{"compound": "YMoN3", "space_group": "P21/m", "method": "DFT (r2SCAN)", "electronic dielectric constant": 7.29, "ionic permittivity": 12.8, "RI": 2.70, "n_max − n_min": 0.234, "normal-incidence reflectance below the band gap": 0.211, "electronic polarizability [Å³ per formula unit]": 12.4}
{"compound": "iron nickel gallium nitride (Fe2NiGaN)", "space_group": "P4/mmm", "method": "DFT (r2SCAN)", "electronic density of states at the Fermi level N(E_F) [per eV per atom]": 0.19}
{"compound": "Pb4O2SBr2", "space_group": "C2/m", "method": "DFT-PBEsol", "lowest zone-center optical phonon frequency (negative if imaginary) [cm^-1]": 45.81, "one-third of the trace of the high-frequency dielectric tensor": 7.279, "directionally averaged long-wavelength refractive index": 2.698}
{"compound": "strontium scandium gallium sulfide (Sr2ScGaS5)", "space_group": "Cmc2_1", "system": "Si_Ga defect", "method": "r2SCAN with HSE06 band edges", "ZPL energy for hole capture by the 0 charge state [eV]": 2.39, "reorganization energy for hole capture by the q = 0 defect [eV]": 0.39, "mean phonon energy of the q → q + 1 hole-capture transition with q = 0 [meV]": 40, "lower bound on the Huang–Rhys factor S for hole capture in charge state 0": 9.7, "classical nonradiative hole-trapping barrier (defect charge 0 before capture) [eV]": 2.61, "emission maximum assuming radiative hole capture by a center of charge 0 [eV]": 2.01}
{"compound": "film of Si (110) on Ge (110), fit 3", "method": "r2SCAN+rVV10", "work per unit area to separate the interface into two free surfaces [J m⁻²]": 3.00, "minimum distance across the interface d_min [angstrom]": 2.41, "interfacial dipole shift [eV]": 0.0995}
{"compound": "intermetallic PtCu4", "space_group": "I4/m", "method": "hybrid DFT (HSE06)", "remark": "without LO-TO splitting", "highest-frequency Γ mode without LO–TO splitting [cm^-1]": 209}
{"compound": "RuIr5Ga4", "space_group": "P4/mmm", "method": "DFT (r2SCAN)", "principal component of the electric field gradient at the ruthenium site [×10²¹ V/m²]": -5.52, "η of the EFG at Ru": 0.00, "Ru quadrupolar coupling constant C_Q (absolute value) [MHz]": 61.4, "highest Ru NQR frequency [MHz]": 18.4}
{"compound": "Pt6AlGa", "space_group": "Fm-3m", "system": "1 + 1 superlattice", "method": "DFT (r2SCAN)", "formation energy [eV/atom]": -0.6}